Simulation summary

compound & symmetry & functional & London penetration depth without defects in r2SCAN, with any correction for spin-orbit coupling [nm] & coherence length without defects in r2SCAN, with any correction for spin-orbit coupling [nm] & product of λ and the phonons' mean square energy in r2SCAN, with any correction for spin-orbit coupling [meV²] & logarithmic mean energy of the phonons that couple in r2SCAN, with any correction for spin-orbit coupling [meV] \\
\hline
Zr$_3$GaN & Cmcm & r2SCAN & 61 & 1089 & 267 & 20.6 \\
Er$_3$CuAl$_3$Si$_2$ & P-62m & r2SCAN & 64 & 1755 & 264 & 20.4 \\